First-principles data

At the r2SCAN+rVV10 level, a film of Al(110) [Fm-3m] on YNbO4(010) [C2/c] (remark: this method failed a lab check: work of separation) shows an ideal work of separation of 0.796 J/m2.
At the r²SCAN level, MnGe4Se5 in I4 shows an effective mass of electrons of 0.32 mₑ.
According to r2SCAN+rVV10, BaAg2SbSe4 in No. 23 has a heat of formation of -0.68 eV per atom.
At the r²SCAN level, Ba6Sc2Ga4O15 in No. 13 shows a crystallographic density Dx of 5.71 g/cc, an energy relative to the most stable decomposition products of 3 meV atom⁻¹ and a cohesive energy of 5.63 eV per atom.
At the r²SCAN level, MgVO3 in Cmcm (-3% biaxial strain in the (010) plane, other dimensions held) shows an average nearest-neighbor distance ⟨dNN⟩ of 1.802 Å, a shortest O–neighbor distance in the first coordination shell of 1.652 Å and a maximum first-shell bond length around oxygen of 1.989 Å.
According to r²SCAN, La3YbO4Se3 in No. 38 has a heat of formation of -3.01 eV per atom.
At the r2SCAN + spin-orbit coupling level, positive charge carriers (holes) in double perovskite LiSr2ReO6 in No. 87 shows a peak relaxation-time-normalized power factor at 300 K of 32 ×10¹⁰ W/(m K² s), a peak relaxation-time-normalized power factor at 600 K of 46 ×10¹⁰ W/(m K² s) and a peak relaxation-time-normalized power factor at 900 K of 50 ×10¹⁰ W/(m K² s).
According to PBEsol, ScHfSn in No. 129 has a heat of formation of -0.55 eV per atom.
According to r2SCAN+U, Fe19Si12O48 in No. 2 has a NN Si–O separation of 1.60 Å and a NN Fe–O separation of 1.93 Å.
According to r²SCAN, Zr5Mn4Ga in Pmmm has a PDOS(EF) of zirconium 4d orbitals per eV per atom of Zr of 0.88, a PDOS(EF) of manganese 3d orbitals per eV per atom of Mn of 0.38, a PDOS(EF) of gallium 4s orbitals per eV per atom of Ga of 0.022 and a PDOS(EF) of gallium 4p orbitals per eV per atom of Ga of 0.27.
According to r²SCAN, LiSn2SeS3 in No. 166 has a calculated band gap including spin-orbit coupling of 0.00 eV.
According to r²SCAN, PrAg2Ge2 in No. 139 has an interband ε2 at 0.5 eV of 26, an interband ε2 at 0.75 eV of 32, an interband ε2 at 1 eV of 40, an interband ε2 at 1.25 eV of 28, an interband ε2 at 1.5 eV of 20 and an interband ε2 at 2 eV of 13.